Simulation summary

[r2SCAN+rVV10] ErInO3 (P63cm) (remark: 4f moments left out): net magnetic moment μ = 0.00 Bohr magnetons per atom
[r2SCAN+rVV10] KC6 (P63/mmc): net magnetic moment μ = 0.00 Bohr magnetons per atom
[DFT (r2SCAN)] K3ScCr2S6 (C2/m): net magnetic moment μ = 0.50 Bohr magnetons per atom
[PBEsol+SOC] La2CrCoO6 (R-3): net magnetic moment μ = 0.30 Bohr magnetons per atom
[PBEsol+SOC] YFeSn (P4/nmm), using the YFeGe cell parameters: net magnetic moment μ = 0.16 Bohr magnetons per atom
[DFT (r2SCAN)] Zn3InAlN4 (Pca21): net magnetic moment μ = 0.00 Bohr magnetons per atom
[hybrid DFT (HSE06)] MnGa2Se4 (I-4): net magnetic moment μ = 0.00 Bohr magnetons per atom
[r2SCAN+rVV10] C8H14CuN4O8 (P21/c): net magnetic moment μ = 0.03 Bohr magnetons per atom
[r2SCAN+rVV10] Be2W3P4N12 (Cmcm): net magnetic moment μ = 0.00 Bohr magnetons per atom
[HSE06+D3] ZnInGaSnP4 (I-4): net magnetic moment μ = 0.00 Bohr magnetons per atom
[DFT (r2SCAN)] SrCrRuP2 (I-4m2): net magnetic moment μ = 0.00 Bohr magnetons per atom
[r2SCAN+U] ZnNi3O7 (R-3): net magnetic moment μ = 0.00 Bohr magnetons per atom
[r2SCAN+rVV10] Mg2VSe4F (P63/mmc): net magnetic moment μ = 0.00 Bohr magnetons per atom
[hybrid DFT (HSE06)] FeIr2Rh(110) surface (Pmm2), slab thickness = 4.3 Å (remark: not the ground state): net magnetic moment μ = 0.95 Bohr magnetons per atom
[DFT (r2SCAN)] Cs2Mo3Te4 (Pm-3m): net magnetic moment μ = 0.00 Bohr magnetons per atom
[DFT (r2SCAN)] ScTiAg4 (P4/mmm): net magnetic moment μ = 0.14 Bohr magnetons per atom
[DFT (r2SCAN)] Y2Cu17 (R-3m): net magnetic moment μ = 0.00 Bohr magnetons per atom
[DFT (r2SCAN)] La2Y6Mg (Pnnm): net magnetic moment μ = 0.00 Bohr magnetons per atom
[r2SCAN+rVV10] Be2(BO3)(OH)·H2O (P1): net magnetic moment μ = 0.00 Bohr magnetons per atom
[DFT (r2SCAN)] Ti4Fe3Pd (P4/mmm): net magnetic moment μ = 0.19 Bohr magnetons per atom
[DFT-PBEsol] Li4MgPd4Cu (Cmmm): net magnetic moment μ = 0.00 Bohr magnetons per atom
[DFT (r2SCAN)] Ti5Co2ZnC5 (P4/mmm): net magnetic moment μ = 0.00 Bohr magnetons per atom
[DFT-PBEsol] Mn2VSi (F-43m) (remark: doubtful): net magnetic moment μ = 0.22 Bohr magnetons per atom
[DFT (r2SCAN)] BaPt3Al5 (Cmcm): net magnetic moment μ = 0.00 Bohr magnetons per atom